Simulation summary

## monoclinic MnVO₃ (space group Cc)
r2SCAN+U results
bulk modulus K: 157 GPa

## rhombohedral NaCeSe₂ (space group R3̄m)
r2SCAN+rVV10 results
bulk modulus K: 39 GPa

## triclinic MgFe₄P₁₂O₃₆ (space group P1)
r2SCAN+U results
bulk modulus K: 82 GPa

## GaSb (space group F-43m), on the lattice of InSb
PET-OMat-S (machine-learned potential) results
bulk modulus K: 16 GPa
lab value: unstrained GaSb (zincblende, F-43m): bulk modulus = 56.3 GPa

## cubic Y₄PtZn (space group F4̄3m)
r2SCAN meta-GGA results
bulk modulus K: 62 GPa

## tetragonal SrNi₄Sn₂ (space group I4/mcm)
r2SCAN meta-GGA results
bulk modulus K: 111 GPa

## Ba2IrO4 (space group I41/acd)
r2SCAN meta-GGA results
bulk modulus K: 121 GPa

## tetragonal PrTeCl (space group P4/nmm)
r2SCAN+rVV10 results
bulk modulus K: 66 GPa